Calculated properties

1. As (Cmce), sheet, 3 layers: r2SCAN+D3(BJ) calculated smallest direct gap 0.412 eV; vs lab value: bulk As (orthorhombic, Cmce): band gap = 0.3 eV (approximate, electrical gap, conductivity vs temperature)
2. tin diselenide (#122): GW (G0W0 from PBE) calculated smallest direct gap 1.872 eV; vs lab value: SnSe2 (CdI2 type, P-3m1): smallest direct gap = 1.62 eV (single crystal, 300 K, forbidden direct transitions, optical absorption edge)